Sr5Al2Sb6 (Pnma, #62)
functional: r2SCAN+rVV10 with HSE06 band edges
p type limit above valence band: -0.20 eV
n type limit below conduction band: 0.16 eV

Ca2AgBiS4 (Fmm2, #42)
functional: r2SCAN with HSE06 band edges
p type limit above valence band: 0.55 eV

Ba2LaTaO6 (P21/c)
functional: r2SCAN with HSE06 band edges
remark: only lower bounds
p type limit above valence band: 1.17 eV
n type limit below conduction band: 0.26 eV

wurtzite GaAs (P63mc, #186)
functional: r2SCAN with HSE06 band edges
p type limit above valence band: -0.96 eV
n type limit below conduction band: -0.24 eV

BaSnF6 (R-3)
functional: r2SCAN with HSE06 band edges
remark: only lower bounds
p type limit above valence band: 0.62 eV
n type limit below conduction band: 0.88 eV

shandite Co3InSnS2
functional: r2SCAN with HSE06 band edges
p type limit above valence band: 0.53 eV
n type limit below conduction band: -0.23 eV

cuprite (Cu2O)
functional: r2SCAN with HSE06 band edges
p type limit above valence band: -0.87 eV
n type limit below conduction band: 0.49 eV

greenockite (CdS)
functional: r2SCAN+rVV10 with HSE06 band edges
p type limit above valence band: -0.04 eV
n type limit below conduction band: -0.81 eV

stannite-type Cu2CdGeTe4
functional: r2SCAN+rVV10 with HSE06 band edges
p type limit above valence band: -0.11 eV
n type limit below conduction band: 0.23 eV